Calculated properties

formula; space group; method; VB effective density of states at 300 K [cm^-3]; ΔE to next VB (same spin) [eV]; depth of the opposite-spin valence-band top below the VBM [eV]
Mg2CdPuO6; R3; r2SCAN; 8.1e+20; 0.71; 0.94
YCrO4; I4122; r2SCAN+U; 6.2e+20; 0.00; 2.08
RbCr3O5; C2/m; r2SCAN+U; 1.8e+20; 0.01; 0.05
K2CeTa5O15; P4/mbm; r2SCAN+U; 9.8e+20; 0.00; 1.85
PuVO5; C2/c; r2SCAN; 9.4e+19; 0.05; 0.92
C20H22CuN4O8; P-1; r2SCAN+rVV10; 1.6e+20; 0.36; 0.00
C4H8Cl2CoO2; C2/c; r2SCAN+rVV10; 1.8e+21; 0.00; 0.52
K5CrO4F2; Amm2; r2SCAN+U; 1.1e+21; 2.34; 2.45
CoMnSeO6; C2/c; r2SCAN+U; 1.7e+20; 0.00; 0.14
CaLa2RhO6; P21/c; r2SCAN; 5.5e+19; 0.08; 0.23
GaNb4Te6Se2; Imm2; r2SCAN+rVV10; 7.4e+19; 0.22; 0.19
UI2Br2; C2/c; r2SCAN+rVV10; 3.9e+20; 0.00; 0.42
KSrFeAmO6; F-43m; r2SCAN+U; 7.2e+20; 0.00; 0.49
Y2Cr2O7; I41/a; r2SCAN+U; 4.1e+20; 0.00; 0.79
UP2S7; Fddd; r2SCAN+rVV10; 6.1e+19; 0.00; 0.74
IrTa(PO4)3; P1; r2SCAN; 2.9e+20; 0.04; 0.23
VOF (vanadium(III) oxyfluoride); Pnma; r2SCAN+U; 3e+20; 0.00; 2.64
Cs2K3PuO6; C2/m; r2SCAN; 7.3e+20; 0.01; 0.04
Cs2Ni3F8; C2/m; r2SCAN+U; 1.3e+21; 0.11; 0.12
C14H6CaCuN2O8; P21/c; r2SCAN+rVV10; 8.9e+20; 0.00; 0.57
CsTmMnBr6; P312; r2SCAN+U+rVV10; 4.3e+20; 0.00; 0.62
KIn2UCl8; P2/m; r2SCAN+rVV10; 6e+20; 0.21; 0.00
SrAgZn2F8; I-4; r2SCAN; 7.8e+20; 0.07; 0.22
Bi2CuUS6; R3; r2SCAN+rVV10; 4.8e+20; 0.01; 0.03